Simulation summary

crystal  symmetry  method  result
AgInW2O8 (silver indium tungstate)  P2/c, no. 13  r2SCAN shifted to the HSE06 gap  refractive index extrapolated to infinite wavelength 2.21; high-frequency relative permittivity 4.88; index of refraction at 589 nm 2.29; Δn(λ → ∞) 0.132; birefringence (λ = 589 nm) 0.157; V_d 19
LaIrSe3 (lanthanum iridium selenide)  Pnma, no. 62  r2SCAN shifted to the HSE06 gap  refractive index extrapolated to infinite wavelength 3.61; high-frequency relative permittivity 13.0; index of refraction at 589 nm 4.09; Δn(λ → ∞) 0.468; birefringence (λ = 589 nm) 0.827; direct absorption edge (α = 1 μm⁻¹) 1.47 eV
Sr2AcCoO5 (strontium actinium cobalt oxide)  I4/mcm, no. 140  r2SCAN+U shifted to the HSE06 gap  refractive index extrapolated to infinite wavelength 2.01; high-frequency relative permittivity 4.02; index of refraction at 589 nm 2.07; Δn(λ → ∞) 0.014; birefringence (λ = 589 nm) 0.010; direct absorption edge (α = 1 μm⁻¹) 3.26 eV
Li4Tb3DyTe8 (lithium terbium dysprosium telluride)  R-3m, no. 166  r2SCAN+rVV10 shifted to the HSE06 gap  refractive index extrapolated to infinite wavelength 2.78; high-frequency relative permittivity 7.75; index of refraction at 589 nm 3.19; Δn(λ → ∞) 0.135; birefringence (λ = 589 nm) 0.271; direct absorption edge (α = 1 μm⁻¹) 2.75 eV
Ca10V3O12(PO4)3F2  P-6, no. 174  r2SCAN shifted to the HSE06 gap  refractive index extrapolated to infinite wavelength 1.77; high-frequency relative permittivity 3.14; index of refraction at 589 nm 1.80; Δn(λ → ∞) 0.000; birefringence (λ = 589 nm) 0.000; V_d 42
C10H12O4  P21/c, no. 14  r2SCAN+rVV10 shifted to the HSE06 gap  refractive index extrapolated to infinite wavelength 1.61; high-frequency relative permittivity 2.60; index of refraction at 589 nm 1.63; Δn(λ → ∞) 0.163; birefringence (λ = 589 nm) 0.172; V_d 67
PuGeF6  Fm-3m, no. 225  r2SCAN shifted to the HSE06 gap  refractive index extrapolated to infinite wavelength 1.66; high-frequency relative permittivity 2.76; index of refraction at 589 nm 1.76; V_d 6.4; direct absorption edge (α = 1 μm⁻¹) 2.80 eV; calculated optical absorption onset relative to E_g 0.12 eV
LaAgTe2 (lanthanum silver telluride)  P2/m, no. 10  r2SCAN+rVV10 shifted to the HSE06 gap  refractive index extrapolated to infinite wavelength 2.94; high-frequency relative permittivity 8.62; index of refraction at 589 nm 3.62; Δn(λ → ∞) 0.100; birefringence (λ = 589 nm) 0.199; direct absorption edge (α = 1 μm⁻¹) 1.89 eV
Li3Ni2F7 (lithium nickel fluoride)  Cmc21, no. 36  r2SCAN+U shifted to the HSE06 gap  refractive index extrapolated to infinite wavelength 1.48; high-frequency relative permittivity 2.19; index of refraction at 589 nm 1.49; Δn(λ → ∞) 0.004; birefringence (λ = 589 nm) 0.004; V_d 77
Fr(NH3)NH2  Pnma, no. 62  r2SCAN shifted to the HSE06 gap  refractive index extrapolated to infinite wavelength 1.67; high-frequency relative permittivity 2.79; index of refraction at 589 nm 1.70; Δn(λ → ∞) 0.047; birefringence (λ = 589 nm) 0.064; V_d 32